GGA-PBEsol run on orthorhombic TaPt₅ (Cmmm, no. 65) finished: unit cell volume (Z = 2) = 183.6 Å³
BLYP run on rhombohedral InGa₃BSb₅ (R3m, no. 160) finished: unit cell volume (hexagonal axes, 30 atoms) = 927.4 Å³, volume per atom = 30.91 Å³
r2SCAN+rVV10 run on orthorhombic CsSn₂Br₅ (Ima2, no. 46) finished: unit cell volume (Z = 4) = 1087 Å³, volume per atom = 33.96 Å³
HSE06 hybrid DFT run on tetragonal Cu₂GaAlSe₄ (I4̄, no. 82) finished: unit cell volume = 352.8 Å³, number of formula units Z = 2, volume per atom = 22.05 Å³
SevenNet-l3i5 (machine-learned potential) run on monoclinic Mo₂WIn₃O₁₂ (C2/m, no. 12) finished: unit cell volume = 456.8 Å³, number of atoms in the cell = 36
r2SCAN meta-GGA run on tetragonal Hf₄VRu₅ (P4/mmm, no. 123) finished: unit cell volume = 162.0 Å³, number of formula units Z = 1
r2SCAN+U run on LiCoP2O7 (P21) finished: unit cell volume (22 atoms) = 254.1 Å³, volume per atom = 11.55 Å³
PET-MAD-S 1.6 (machine-learned potential) run on orthorhombic Nb₂Mo₂CN₂ (Imm2, no. 44) finished: unit cell volume = 162.2 Å³, number of atoms in the cell = 14, volume per atom = 11.59 Å³
HISS+SOC run on AuMg5 (P-62m) finished: unit cell volume (Z = 1) = 120.0 Å³
vdW-DF3-opt2 run on orthorhombic HfZrNi₄Si₄ (Cmmm, no. 65) finished: unit cell volume (20 atoms) = 270.4 Å³
vdW-DF-C09 run on CsTlTaCl6 (P3m1) finished: unit cell volume = 240.9 Å³, number of formula units Z = 1
r2SCAN meta-GGA run on Ag3PuI2F6 (C2/m) finished: unit cell volume = 520.6 Å³, number of atoms in the cell = 24
r2SCAN+rVV10 run on spinel tin nitride (Fd3̄m, no. 227) finished: unit cell volume (Z = 8) = 733.0 Å³
r2SCAN meta-GGA run on orthorhombic KCuZrSe₃ (Cmcm, no. 63) finished: unit cell volume (Z = 4) = 583.7 Å³
r2SCAN+rVV10 run on Cd5S4Te (I-4m2) finished: unit cell volume = 535.1 Å³, number of formula units Z = 2
SevenNet-0 (machine-learned potential) run on triclinic SrGe₂O₅ (P1̄, no. 2) finished: unit cell volume (16 atoms) = 199.9 Å³